First-principles data

- FeS (R-3m): LDA net moment per formula unit 0.00 μB
- Ba2Bi4GeS10 (P42/mbc): r²SCAN+rVV10 net moment per formula unit 0.00 μB